DFT results

lanthanum stannate pyrochlore, -2% uniaxial strain along [001]
functional: PBE0
calculated smallest direct gap: 5.114 eV
lab value: unstrained La2Sn2O7 (pyrochlore, Fd-3m): band gap 4.3 eV

Ge6Nb5Ti5 [Amm2, no. 38]
functional: r²SCAN
mean Bader charge (Ti): 1.13 e
mean Bader charge (Nb): 0.65 e
mean Bader charge (Ge): -1.49 e

Bi2GeSe4 [R-3m, no. 166], electron carriers
functional: HSE06 + SOC
Seebeck coefficient at 900 K (doping 1e+18 per cm³): -21 μV/K
Seebeck coefficient at 900 K (doping 1e+19 per cm³): -195 μV/K
Seebeck coefficient at 900 K (doping 1e+20 per cm³): -134 μV/K

CCo2SiY2 [Immm, no. 71]
functional: r²SCAN
bulk modulus: 125 GPa

Ag6Si [R-3m, no. 166]
functional: GFN1-xTB (tight binding)
lowest optical phonon at the zone centre (negative if imaginary): 14.39 cm⁻¹

B4InP5 [Cm, no. 8], neutral P(i), 30-atom cell
functional: GFN1-xTB (tight binding)
density of states within about 0.4 eV of the Fermi level: 0.076 states/eV per atom

Ag9InGa2 [P4/mmm]
functional: r²SCAN
interband ε2 (3 eV): 5.2
interband ε2 (5 eV): 3.7

Rb2EuBr5 [Pnma]
functional: r²SCAN+rVV10
mean Bader charge (Rb): 0.84 e
mean Bader charge (Eu): 1.87 e
mean Bader charge (Br): -0.71 e

CdGa4SSb4 [R3m, no. 160]
functional: HSE06 + SOC
undoped Seebeck coefficient (300 K): -293 μV/K
undoped Seebeck coefficient (600 K): -191 μV/K
undoped Seebeck coefficient (900 K): -160 μV/K

diantimony trisulfide [P-1, no. 2], Sb(S), site 2i at 0.28 0.43 0.61
functional: r²SCAN+rVV10 with HSE06 band edges
transition level above valence band (+3/+1): 0.43 eV
transition level below conduction band (+3/+1): 2.01 eV
transition level above valence band (+1/0): 1.25 eV
transition level below conduction band (+1/0): 1.19 eV
transition level above valence band (0/-1): 1.28 eV
transition level below conduction band (0/-1): 1.16 eV

Na2Mn13Ge3 [I4/mmm]
functional: r²SCAN
shear modulus: 31 GPa
Young's modulus: 78 GPa

(110)-oriented TiSi2-type titanium digermanide surface, 4.3 Å film
functional: PBEsol
surface energy: 1.69 J/m²